A sheet of WReSSe3 [Pmn21] (2 layers) was studied in rVV10 (remark: doubtful: the cells may differ in a second way, such as a distortion that only some of them made, so their differences needn't come from the stated change), where its cleaving energy equals 0.51 J m⁻².
A sheet of Mo3S2Se3Te [Cm] (1 layer) was studied in rVV10, where its cleaving energy equals 0.48 J m⁻².
Within rVV10, a sheet of FeNb2S6 [C2/m] (1 layer) is found to have a cleaving energy of 0.43 J m⁻².
A sheet of In6TeS3Se2 [Cm] (1 layer) was studied in r²SCAN+D3(BJ), where its cleaving energy equals 0.25 J m⁻².
A sheet of Sn3ZnO4 [Amm2] (3 layers) was studied in rVV10, where its cleaving energy equals 0.47 J m⁻².
Within SevenNet-0+D3(BJ) (machine-learned potential), a sheet of Bi4Sb2SeTe8 [Cm] (1 layer) is found to have a cleaving energy of 0.43 J m⁻².
Within r²SCAN+D3(BJ), a sheet of Hf5SSe9 [Cm] (2 layers) is found to have a cleaving energy of 0.36 J m⁻².
Within rVV10, a sheet of Sn2Se3 [R-3m] (2 layers) is found to have a cleaving energy of 0.47 J m⁻².
A sheet of Ga4Se3S [Cm] (2 layers) was studied in DFT-LDA, where its cleaving energy equals 0.15 J m⁻².
Within r²SCAN+D3(BJ), a sheet of ZrGeSSe3 [Cmc21] (1 layer) is found to have a cleaving energy of 0.39 J m⁻².
A sheet of Zr4S7Se [Cm] (1 layer) was studied in HSE06+D3, where its cleaving energy equals 0.23 J m⁻².
A sheet of TiS3 [Cmcm] (1 layer) was studied in r²SCAN+D3(BJ), where its cleaving energy equals 0.37 J m⁻².